Computed values

Crystal, Method, Gd spin moment [μ_B]
MgCu2-type Al2Gd, GGA-PBE, 7.17